As3 Cd2 P1 Pb1 Sn1 (space group P1, No. 1)
functional: r2SCAN
unit-cell volume: 227.5 Å³
number of atoms in the cell: 8

Ba4 Ca1 O5 (space group I4/m, No. 87)
functional: HSE06
conventional cell volume: 393.4 Å³
number of formula units Z: 2

Au1 Ni1 Sn8 (space group C222, No. 21)
functional: PET-OMAD-S (machine-learned potential)
cell volume V (Z = 2): 469.1 Å³

Fe1 Mn1 O6 Pb2 (space group P4/mmm, No. 123)
functional: PBEsol
unit cell volume: 111.6 Å³
number of atoms in the cell: 10

O7 Sc2 Sr3 (space group I4/mmm, No. 139)
functional: optPBE-vdW
cell volume: 357.1 Å³
number of formula units Z: 2
volume per atom: 14.88 Å³

Al1 In1 O3 (space group P63/mmc, No. 194)
functional: PET-OMat-S+D3(BJ) (machine-learned potential)
unit cell volume: 110.5 Å³
number of formula units Z: 2

Co1 Fe1 Mn1 (space group P3m1, No. 156)
functional: LDA
cell volume: 29.26 Å³
number of formula units Z: 1
volume per atom: 9.754 Å³

Ga2 K1 Rb1 Te4 (space group I422, No. 97)
functional: LDA
unit-cell volume: 483.9 Å³
number of formula units Z: 2

indium(III) chloride (space group C2/m, No. 12)
functional: HSE06
cell volume V (16 atoms): 509.8 Å³

Cd3 S1 Se3 Zn1 (space group Pm, No. 6)
functional: PBE
cell volume V: 216.3 Å³
number of formula units Z: 1

C2 Mn5 Pt1 (space group Immm, No. 71)
functional: PBEsol
volume of the unit cell: 158.6 Å³
number of atoms in the cell: 16
volume per atom: 9.914 Å³

InN (space group P63/mmc)
functional: PET-MAD-S 1.6 (machine-learned potential)
volume of the unit cell (4 atoms): 51.75 Å³

Cu1 Hf2 Sb2 Tc1 (space group P-4m2, No. 115)
functional: PBE
unit cell volume (6 atoms): 125.5 Å³
volume per atom: 20.92 Å³

Hg2Al3GaSe4 (space group Cm)
functional: PBEsol
remark: doubtful
cell volume: 531.1 Å³
number of atoms in the cell: 20

Ti2 Y1 (space group R-3m, No. 166)
functional: optPBE-vdW
cell volume V (hexagonal axes, Z = 3): 194.5 Å³

2H-aluminum phosphide
functional: MACE-MPA-0 (machine-learned potential)
unit cell volume (4 atoms): 83.18 Å³